First-principles data

r2SCAN and HSE06 predicts that Gd2O11Ti4 in C2/c has a high-frequency relative permittivity of 4.58, a vibrational part of the static dielectric constant of 20.7, a refractive index (RI) of 2.14, an optical anisotropy Δn of 0.110, a below-bandgap Fresnel reflectance of 0.132 and a high-frequency polarizability α_∞ of 26.2 Å³ per formula unit.
r2SCAN+U and HSE06 gives fresnoite-type Na2O8P2V (remark: has imaginary modes) a high-frequency relative permittivity of 2.53, a refractive index (RI) of 1.59, an optical anisotropy Δn of 0.060, a below-bandgap Fresnel reflectance of 0.052, a high-frequency polarizability α_∞ of 13.4 Å³ per formula unit and a highest LO frequency of the IR-active modes of 1271 cm-1.
r2SCAN+U and HSE06 predicts that grattarolaite (Fe3O7P) has a high-frequency relative permittivity of 4.14, a vibrational part of the static dielectric constant of 6.80, a refractive index (RI) of 2.04, an optical anisotropy Δn of 0.050, a below-bandgap Fresnel reflectance of 0.116 and a high-frequency polarizability α_∞ of 15.6 Å³ per formula unit.
r2SCAN+U and HSE06 predicts that Na3Ni(CO3)(PO4) in P21/m has a high-frequency relative permittivity of 2.51, a vibrational part of the static dielectric constant of 3.82, a refractive index (RI) of 1.58, an optical anisotropy Δn of 0.066, a below-bandgap Fresnel reflectance of 0.051 and a high-frequency polarizability α_∞ of 11.8 Å³ per formula unit.